First-principles data

formula, symmetry, system, theory, change in net magnetic moment [μB]
barium trimolybdate (BaMo3O10), P21/c, "neutral V_{Ba}, under barium-rich conditions", r2SCAN, 0.0
orthorhombic barium orthosilicate, -, "neutral V_{Si}, under silicon-rich conditions", r2SCAN, 0.0
Ba2NbWO6, Fm-3m, "neutral W vacancy, W-rich", r2SCAN+U, 4
Hf3SiO8, I-42m, "neutral Si vacancy, Si-rich", r2SCAN, 0.0